formula	symmetry	functional	remark	result
Nb2Y5O12	C2/m	r²SCAN	-	total magnetic moment 0.00 μB per formula unit
Mo3W2Se2S8	P3m1	r2SCAN+D4	-	magnetic moment 0.00 μB/formula unit
VRuYO6	Pc	r²SCAN	-	magnetic moment 0.00 μB/formula unit
Zn3CdO4	I-42m	r²SCAN	-	magnetic moment 0.00 μB/formula unit
YKFr2Cl6	Fm-3m	r2SCAN0	-	magnetic moment per formula unit 0.00 μB
Pt2La7Te2	Imm2	r²SCAN	-	magnetic moment 0.07 μB/formula unit
Ga2HgSiAs4	I-42m	r2SCAN+rVV10	-	net moment per formula unit 0.00 μB
Fe2NiB	Pnma	r²SCAN	-	total magnetic moment 5.2 μB per formula unit
(S4Br2)(BBr3)2	C2	r2SCAN+D4	-	total magnetic moment per formula unit 0.00 μB
MoPaPb2O6	C2/m	r2SCAN+U	-	net magnetisation 0.00 μB per formula unit
Mn9Mg3O16	C2	r²SCAN	another spin order may be lower	magnetic moment per formula unit 5.01 μB
Rh6YCaB4	Pmmm	r²SCAN	-	net moment per formula unit 0.21 μB
Mo2V4O13	P1	r2SCAN+U	-	total spin moment 6.00 μB/formula unit
V5LaO12	R-3m	PBE+U	another spin order may be lower	magnetic moment per formula unit 4.00 μB
NiInO3	R3	r2SCAN+U	-	magnetic moment per formula unit 1.0 μB
Cs3MnO4	I-42m	HSE	-	magnetic moment 2.0 μB/formula unit
Zn2Si2AsP3	C2	r2SCANh	-	magnetic moment per formula unit 0.00 μB
PtCoFeV	Pmmm	r²SCAN	doubtful	total spin moment 1.85 μB/formula unit
Hf3Se	Cmcm	r²SCAN	-	magnetic moment per formula unit 0.00 μB
Fe3Cd2Ge	R-3m	r²SCAN	another spin order may be lower	total magnetic moment per formula unit 7.34 μB
HoWO4Cl	C2/m	r²SCAN	4f moments left out	total spin moment 0.00 μB/formula unit
RuPo2	R3	r2SCAN+rVV10	-	net magnetic moment 0.00 μB per formula unit
NaAuF2	R-3m	r²SCAN	-	total magnetic moment per formula unit 0.00 μB
CaMgZnN2	P2/m	r²SCAN	-	total magnetic moment per formula unit 0.00 μB